Simulation summary

* antifluorite Na2Se (Fm-3m): r2SCAN meta-GGA volume of the unit cell (Z = 4) 310.3 Å³, volume per atom 25.86 Å³
* Y3Ni7Ge4 (#71): r2SCAN meta-GGA cell volume (28 atoms) 426.7 Å³
* La2NiGa (#123): DFT-LDA unit-cell volume 90.01 Å³, number of atoms in the cell 4
* MgZn2O3 (#44): PBE+D3 cell volume 146.1 Å³, number of formula units Z 2
* PaBi (R-3m): r2SCAN meta-GGA cell volume (hexagonal axes, Z = 3) 193.2 Å³
* Nb3S5 (#1): PET-MAD-S 1.6+D3(BJ) (machine-learned potential) conventional cell volume 290.3 Å³, number of formula units Z 2
* Fe3Ni (#71): DFT (PBEsol) cell volume V 88.48 Å³, number of formula units Z 2, volume per atom 11.06 Å³
* AgCuCdSiTe4 (#82): HSEsol cell volume 460.1 Å³, number of atoms in the cell 16
* Ag2Cu7 (#71): EAM (force field) unit cell volume (18 atoms) 235.0 Å³
* Ba3Ga2O6 (#139): DFT (PBEsol) unit-cell volume (22 atoms) 333.6 Å³
* KBiTiO4 (#14): r2SCAN meta-GGA unit cell volume (Z = 4) 405.7 Å³
* Mg2OsH6 (#225): SevenNet-0+D3(BJ) (machine-learned potential) volume of the conventional unit cell (Z = 4) 288.3 Å³
* Tb2Co7B3 (#191): r2SCAN meta-GGA volume of the unit cell (Z = 2) 276.2 Å³
* Ti3NbC2N2 (#65): AM05 cell volume (Z = 2) 159.0 Å³, volume per atom 9.936 Å³
* Sc5IrIn4 (P4/mmm): r2SCAN meta-GGA unit cell volume (Z = 1) 212.5 Å³
* Cd7Se3Te4 (R3m): Stillinger-Weber (force field) unit cell volume (hexagonal axes, 42 atoms) 1310 Å³
* CoSbS3 (Pnma): r2SCAN meta-GGA volume of the unit cell (Z = 4) 377.4 Å³
* NbRuRhAl (P4mm): PET-OMat-S (machine-learned potential) cell volume 59.53 Å³, number of atoms in the cell 4
* Rb2NaRhF6 (#225): r2SCAN meta-GGA volume of the conventional unit cell 607.2 Å³, number of formula units Z 4
* KRuP (#129): r2SCAN meta-GGA cell volume (Z = 2) 168.7 Å³
* MgYAg2 (#123): PET-OMAD-S (machine-learned potential) volume of the conventional unit cell 81.89 Å³, number of atoms in the cell 4, volume per atom 20.47 Å³
* diiron arsenide (#129): PET-OMat-S (machine-learned potential) conventional cell volume (Z = 2) 80.20 Å³
* ZrTl2Ga (#139): PET-OMat-S (machine-learned potential) unit-cell volume (8 atoms) 179.4 Å³
* MgV2Te4 (#12): vdW-DF2 volume of the conventional unit cell (Z = 2) 397.3 Å³, volume per atom 28.38 Å³